With rVV10, we obtain for a neutral Pb-on-Se antisite (next to 1 Cd and 2 Pb) in PbCdSeTe (P1) (36-atom cell) an average outward displacement of the defect's nearest neighbors of 0.064 angstrom and a largest displacement of a host atom of 0.699 angstrom.
Calculations on tetragonal Al3 Pd12 W1 (P4/mmm, #123) with r2SCAN meta-GGA yield an electronic density of states N(E_F) with SO coupling of 0.46 per eV per atom.